Calculated properties

## pyrite-type RhSe2 (space group Pa-3)
PET-OMAD-S (machine-learned potential) results
conventional cell volume: 214.5 Å³
number of atoms in the cell: 12

## tetragonal NaRhGa (space group No. 129)
HSE06 hybrid DFT results
conventional cell volume: 126.1 Å³
number of atoms in the cell: 6

## cubic ScAgCuGa (space group No. 216)
HSE06 hybrid DFT results
unit cell volume: 261.8 Å³
number of formula units Z: 4

## orthorhombic RhCoAs (space group No. 62)
DFT (PBE) results
unit cell volume: 157.9 Å³
number of atoms in the cell: 12
volume per atom: 13.16 Å³

## orthorhombic Ca<sub>2</sub>GeS<sub>4</sub> (space group No. 70)
SevenNet-l3i5 (machine-learned potential) results
volume of the conventional unit cell: 1420 Å³
number of formula units Z: 8
volume per atom: 25.36 Å³

## cubic Nb<sub>2</sub>VMn (space group No. 225)
DFT (PBEsol) results
volume of the conventional unit cell (Z = 4): 231.8 Å³

## hexagonal CaCuP (space group No. 194)
PET-OMat-S (machine-learned potential) results
cell volume (6 atoms): 111.0 Å³

## tetragonal Sr<sub>2</sub>MgIrO<sub>6</sub> (space group No. 87)
r2SCAN meta-GGA results
unit cell volume (20 atoms): 244.4 Å³
volume per atom: 12.22 Å³

## tetragonal FePd<sub>4</sub>Ni<sub>4</sub> (space group No. 139)
PET-OMat-S (machine-learned potential) results
volume of the conventional unit cell: 235.2 Å³
number of atoms in the cell: 18

## cubic magnesium sulphide (MgS) (space group No. 216)
r2SCANh results
unit cell volume: 181.1 Å³
number of formula units Z: 4

## HfIrSn (space group F-43m)
LAK results
unit-cell volume: 260.6 Å³
number of formula units Z: 4

## rhombohedral PbSi<sub>7</sub>C<sub>3</sub>Ge<sub>5</sub> (space group No. 160)
r2SCAN meta-GGA results
cell volume (hexagonal axes, 48 atoms): 868.5 Å³

## monoclinic Ni<sub>2</sub>Cu<sub>3</sub>Ag<sub>3</sub>Al<sub>2</sub> (space group No. 6)
EAM (force field) results
unit cell volume (10 atoms): 145.1 Å³

## BaRhAgIn2 (space group I4mm)
SevenNet-0 (machine-learned potential) results
remark: doubtful: it relaxed to a cell whose proportions differ from the given one's by over 8%
cell volume: 267.4 Å³
number of formula units Z: 2

## Hf3Si3N8 (space group C2)
DFT (PBEsol) results
cell volume (Z = 2): 322.4 Å³

## Zn3InAsSe3 (space group Pmm2)
HSE06 hybrid DFT results
unit cell volume: 196.5 Å³
number of atoms in the cell: 8

## La3FeSb (space group P4mm)
DFT (PBEsol) results
volume of the conventional unit cell (Z = 1): 137.0 Å³

## monoclinic RuCuAl<sub>2</sub> (space group No. 8)
SevenNet-0 (machine-learned potential) results
remark: doubtful: it relaxed to a cell whose proportions differ from the given one's by over 8%
unit cell volume (8 atoms): 108.6 Å³

## trigonal Zr<sub>7</sub>Sb<sub>2</sub>N<sub>6</sub> (space group No. 164)
r2SCAN meta-GGA results
cell volume: 227.4 Å³
number of formula units Z: 1
volume per atom: 15.16 Å³

## m-hafnium dioxide
PET-OMat-S (machine-learned potential) results
unit cell volume (12 atoms): 140.1 Å³

## rhombohedral AuSnAs (space group No. 160)
OFR2 results
unit cell volume (hexagonal axes): 259.7 Å³
number of formula units Z: 3

## tetragonal TiCuAl<sub>2</sub> (space group No. 123)
PW91 results
unit cell volume (4 atoms): 59.20 Å³
volume per atom: 14.80 Å³

## beta-molybdenum disilicide
vdW-DF3-opt1 results
volume of the conventional unit cell: 121.4 Å³
number of atoms in the cell: 9
volume per atom: 13.49 Å³

## tetragonal In<sub>2</sub>GaP<sub>2</sub>As (space group No. 107)
MACE-MPA-0 (machine-learned potential) results
unit cell volume (Z = 2): 247.4 Å³

## CdFe2O4 (space group Imma)
HSE03 results
volume of the unit cell: 326.4 Å³
number of atoms in the cell: 28

## cubic K<sub>2</sub>YO<sub>6</sub>I (space group No. 225)
MACE-MPA-0 (machine-learned potential) results
unit cell volume: 584.2 Å³
number of atoms in the cell: 40

## monoclinic HfCoIr<sub>2</sub>Si<sub>4</sub> (space group No. 6)
PET-OMat-S (machine-learned potential) results
volume of the conventional unit cell: 117.0 Å³
number of atoms in the cell: 8

## rhombohedral strontium hafnate (SrHfO<sub>3</sub>) (space group No. 167)
DFT (PBEsol) results
conventional cell volume (hexagonal axes): 406.0 Å³
number of atoms in the cell: 30
volume per atom: 13.53 Å³

## orthorhombic Li<sub>4</sub>Y<sub>3</sub>Si<sub>4</sub> (space group No. 71)
r2SCAN meta-GGA results
unit cell volume (22 atoms): 403.3 Å³
volume per atom: 18.33 Å³

## Mo₂SSeTe₂ (space group P3m1, No. 156)
rVV10 results
cell volume V: 137.9 Å³
number of formula units Z: 1

## AlB2-type niobium diboride (space group No. 191)
PET-MAD-S 1.6 (machine-learned potential) results
unit cell volume (Z = 1): 27.97 Å³

## cubic calcium chloride (CaCl<sub>2</sub>) (space group No. 225)
PET-MAD-S 1.6 (machine-learned potential) results
conventional cell volume: 300.8 Å³
number of atoms in the cell: 12